Computed values

orthorhombic AuRbO2 (space group #63), for T = 600 K | r2SCAN meta-GGA | median heat-carrier speed in the least thermally conductive direction: 0.89 km s⁻¹ | median τ of heat-carrying phonons along the direction of lowest κ: 6.8 ps
orthorhombic ZnCu3Y4 (space group #47) | r2SCAN meta-GGA | N_4d(EF) of Y in states/(eV·Y atom): 0.74 | N_3d(EF) of Cu in states/(eV·Cu atom): 0.085 | N_3d(EF) of Zn in states/(eV·Zn atom): 0.013
monoclinic NbCaF7 (space group #11), for T = 300 K | r2SCAN meta-GGA | 50% thermal conductivity accumulation frequency at 100 nm grain size: 77 cm⁻¹ | 90% thermal conductivity accumulation frequency at 100 nm grain size: 547 cm⁻¹
hexagonal HfGe (space group #194), wurtzite-type initial configuration | HSE06 hybrid DFT | DOS near EF (about ±0.2 eV): 0.129 states/eV per atom
a-Si46N40H14 (density 2.864 g/cm³) | r²SCAN+rVV10 (remark: a learned potential made the glass; this method failed its lab check; its conductivities tend to be low) | thermal conductivity at 600 K from Allen-Feldman theory: 1.38 W/(m·K)
tetragonal In5Mg2 (space group #139) | r2SCAN meta-GGA | N_5s(EF) of In in states/(eV·In atom): 0.060 | N_5p(EF) of In in states/(eV·In atom): 0.29
cubic WN2 (space group #227), interstitial Li | HSE06 hybrid DFT | (+/0) donor level above the valence band: 1.38 eV | (+/0) donor level below the conduction band: 0.00 eV
double perovskite WCa3O6, vacancy on the O sublattice, atomic position 4e: 0.17, 0.18, 0.45 | r²SCAN with HSE06 band edges (remark: further charges may be stable) | ZPL (h⁺ capture at q = +1): 3.78 eV | mean energy of the phonons coupled to hole capture by a centre of charge +1: 47 meV